Calculations on LaRu2IrSi2 (Cmmm, orthorhombic) with r2SCAN meta-GGA yield a volume of the conventional unit cell (Z = 2) of 200.2 Å³ and a volume per atom of 16.68 Å³.

Calculations on TaMoCo6 (I4mm, tetragonal) with r2SCAN meta-GGA yield a volume of the conventional unit cell of 183.8 Å³ and a number of formula units Z of 2.

Calculations on hcp Ru (P63/mmc) with EAM (force field) yield a volume of the conventional unit cell of 27.16 Å³ and a number of atoms in the cell of 2.

With r2SCAN meta-GGA, we obtain for TiW2CN2 (P-6m2, hexagonal) a volume of the conventional unit cell (6 atoms) of 60.36 Å³.

With DFT (PBEsol), we obtain for ZrTiGe2 (Pmmn, orthorhombic) a volume of the conventional unit cell (8 atoms) of 137.4 Å³.

Calculations on BaIn4Sb2 (C2/m, monoclinic) with DFT (PBEsol) yield a volume of the conventional unit cell (Z = 2) of 417.7 Å³.

With DFT (PBE), we obtain for ZnSeO4 (Cmcm, orthorhombic) a volume of the conventional unit cell (Z = 4) of 310.7 Å³.

Calculations on AlInSb2 (P-4m2, tetragonal) with MACE-MPA-0 (machine-learned potential) yield a volume of the conventional unit cell of 131.3 Å³, a number of atoms in the cell of 4 and a volume per atom of 32.82 Å³.

With DFT (PBEsol), we obtain for FrNbN2 (Fd-3m, cubic) a volume of the conventional unit cell of 699.7 Å³, a number of formula units Z of 8 and a volume per atom of 21.87 Å³.

With HSE06 hybrid DFT, we obtain for LaPdAl5 (P4/mmm, tetragonal) a volume of the conventional unit cell (Z = 1) of 136.4 Å³.

Calculations on hexagonal CdTe (P63mc, hexagonal) with HSE06+D3 yield a volume of the conventional unit cell of 134.0 Å³, a number of formula units Z of 2 and a volume per atom of 33.50 Å³.

Calculations on CsCr(AsO4)2 (C2/m, monoclinic) with r2SCAN+U yield a volume of the conventional unit cell of 383.0 Å³, a number of atoms in the cell of 24 and a volume per atom of 15.96 Å³.

With DFT (PBEsol), we obtain for Sc2AgCu (Cmcm, orthorhombic) a volume of the conventional unit cell of 288.0 Å³, a number of formula units Z of 4 and a volume per atom of 18.00 Å³.

Calculations on BaSrNBr (P2/m, monoclinic) with DFT (PBEsol) yield a volume of the conventional unit cell (8 atoms) of 210.0 Å³.

Calculations on LaScCu4 (P6/mmm, hexagonal) with r2SCAN meta-GGA yield a volume of the conventional unit cell of 107.9 Å³, a number of formula units Z of 1 and a volume per atom of 17.98 Å³.

With HSE06 hybrid DFT, we obtain for BaMnSO (P21/m) a volume of the conventional unit cell of 163.1 Å³ and a number of atoms in the cell of 8.